[PBEsol] InLuBa2O5 (Cm): volume of the conventional unit cell = 307.6 Å³, number of atoms in the cell = 18
[SevenNet-l3i5 (machine-learned potential)] PtNiTe10 (C2/m): volume of the conventional unit cell = 715.1 Å³, number of atoms in the cell = 24, volume per atom = 29.80 Å³
[PBEsol] ordered In0.5Al0.5P0.5Sb0.5 (P2221): volume of the conventional unit cell = 215.8 Å³, number of atoms in the cell = 8, volume per atom = 26.98 Å³
[r2SCAN] CuU2Si2O10(OH)2·6H2O (P-1): volume of the conventional unit cell (Z = 1) = 384.1 Å³
[r2SCAN] Ti2Sm3NaSb2O14 (P2/c): volume of the conventional unit cell = 548.2 Å³, number of atoms in the cell = 44, volume per atom = 12.46 Å³
[r²SCAN+rVV10] Mn2CaCl6 (C2/m): volume of the conventional unit cell (Z = 2) = 433.4 Å³
[r²SCAN+SOC] Al3GaZr2 (R-3m): volume of the conventional unit cell (hexagonal axes) = 312.2 Å³, number of formula units Z = 3
[PBEsol] Ag (R-3m): volume of the conventional unit cell (hexagonal axes) = 150.0 Å³, number of atoms in the cell = 9
[r2SCAN] Ta5Ge (R-3m): volume of the conventional unit cell (hexagonal axes, Z = 3) = 324.0 Å³, volume per atom = 18.00 Å³
[PBEsol] HfTiSi2 (Pmc21): volume of the conventional unit cell = 126.2 Å³, number of formula units Z = 2
[r2SCAN] GaAgZr4 (I422): volume of the conventional unit cell (Z = 2) = 249.4 Å³, volume per atom = 20.78 Å³
[PBEsol] KH (Fm-3m): volume of the conventional unit cell = 176.0 Å³, number of atoms in the cell = 8
[r2SCAN] SnInAg5 (C2/c): volume of the conventional unit cell = 538.4 Å³, number of atoms in the cell = 28
[PBEsol] Ni2CoFe3 (P4/mmm): volume of the conventional unit cell (6 atoms) = 64.71 Å³, volume per atom = 10.79 Å³
[vdW-DF3-opt2] ZrTe2 (P-3m1): volume of the conventional unit cell = 88.59 Å³, number of atoms in the cell = 3
[LDA] TaAu (P4/mmm): volume of the conventional unit cell (Z = 1) = 33.41 Å³
[r2SCAN] CrMnRbSe2 (I-4m2): volume of the conventional unit cell (10 atoms) = 249.4 Å³, volume per atom = 24.94 Å³
[r2SCAN] ordered Ag3Sn3.5Ge1.5P6 (R3): volume of the conventional unit cell (hexagonal axes, 84 atoms) = 1855 Å³
[r2SCAN] SnPtCa2 (P4/mmm): volume of the conventional unit cell = 97.70 Å³, number of formula units Z = 1
[r2SCAN] Sn6Ag6La (Immm): volume of the conventional unit cell (26 atoms) = 583.2 Å³
[r2SCAN] ReNbB2 (Amm2): volume of the conventional unit cell (Z = 2) = 84.64 Å³
[BLYP] VCo3 (P63/mmc): volume of the conventional unit cell (Z = 6) = 270.2 Å³, volume per atom = 11.26 Å³
[r²SCAN+rVV10] MoSnTe4 (P21/m): volume of the conventional unit cell (12 atoms) = 345.1 Å³, volume per atom = 28.76 Å³
[PET-OMAD-S (machine-learned potential)] WPt (P4/nmm): volume of the conventional unit cell = 61.28 Å³, number of atoms in the cell = 4